| compound | symmetry | functional | result |
|---|---|---|---|
| Ir3Ru | Pm-3m | MS2 | cell volume 55.29 Å³; number of formula units Z 1 |
| H2ScTa | Pmmm | PBEsol | unit-cell volume 44.65 Å³; number of formula units Z 1; volume per atom 11.16 Å³ |
| KRbSe2Zn | Ima2 | AM05 | cell volume V 622.3 Å³; number of formula units Z 4; volume per atom 31.11 Å³ |
| GaLiS4Zn2 | I-42m | HSE06 | unit cell volume (16 atoms) 318.8 Å³ |
| Be2BiPb2Sb3 | C2 | r2SCAN | cell volume V (16 atoms) 480.0 Å³ |
| InAlBSb3 | Cm | SevenNet-l3i5 (machine-learned potential) | unit cell volume (Z = 2) 329.1 Å³ |
| FrInSe | Cmcm | r²SCAN+rVV10 | unit cell volume (12 atoms) 441.1 Å³ |
| Ge2S5SbSc | P3m1 | LDA | volume of the unit cell (Z = 1) 180.2 Å³; volume per atom 20.02 Å³ |